{"formula": "rhombohedral U3PaK3S8", "sg": "R-3m", "xc": "r2SCAN+rVV10", "site moments (Pa) [μB]": 0.99, "site moments (U) [μB]": 2.51}
{"formula": "hexagonal MoYGe3", "sg": "P6_3/mmc", "xc": "r²SCAN", "interband ε2 (3 eV)": 27, "interband ε2 (5 eV)": 11}
{"formula": "rhombohedral DyOF", "case": "Mg atom occupying a Dy lattice site", "xc": "r2SCAN with HSE06 band edges", "remark": "further charges may be stable", "zero phonon line (electron capture at charge 0) [eV]": 5.04, "relaxation energy (electron capture at charge 0) [eV]": 1.40, "mean phonon energy (electron capture at charge 0) [meV]": 43, "lower bound on the Huang Rhys factor (electron capture at charge 0)": 32.2, "classical barrier to nonradiative capture (electron capture at charge 0) [eV]": 2.37, "emission peak if radiative (electron capture at charge 0) [eV]": 3.64}
{"formula": "inverse spinel In2MgO4", "sg": "P4_122", "xc": "HSEsol", "volume [Å³/atom]": 12.2}
{"formula": "orthorhombic NbBi3O7", "sg": "C222_1", "xc": "r²SCAN", "electrons per atom (filled shells, Bi 6s)": 1.8, "band centre from the valence band top (filled shells, Bi 6s) [eV]": -8.34, "electrons per atom (filled shells, Bi 6p)": 1.3, "band centre from the valence band top (filled shells, Bi 6p) [eV]": -3.95, "electrons per atom (filled shells, Nb 4d)": 2.5, "band centre from the valence band top (filled shells, Nb 4d) [eV]": -4.38}
{"formula": "tetragonal PoGa2S4", "sg": "I4/m", "case": "(001)-plane biaxial strain: +1.2%", "xc": "r²SCAN", "lowest optical phonon at the zone centre (negative if imaginary) [cm⁻¹]": 92.29, "mean electronic relative permittivity": 6.449, "long-wavelength refractive index (mean over directions)": 2.540, "birefringence (extraordinary less ordinary index)": -0.367}
{"formula": "2H-YCuO2", "sg": "P63/mmc", "case": "at 600 K", "xc": "r²SCAN", "lattice thermal conductivity (a) [W/(m K)]": 8.4, "lattice thermal conductivity (b) [W/(m K)]": 8.4, "lattice thermal conductivity (c) [W/(m K)]": 11}
{"formula": "In0.3125Ga0.6875As0.375Sb0.625–AlAs1−xSbx (x = 0.5) heterointerface, coherently strained to (001)-oriented InAs", "xc": "HSE06 with spin–orbit coupling", "electron barrier from the first layer into the second [eV]": 0.553, "hole barrier from the first layer into the second [eV]": 0.491, "computed first layer's gap [eV]": 0.308, "computed second layer's gap [eV]": 1.35}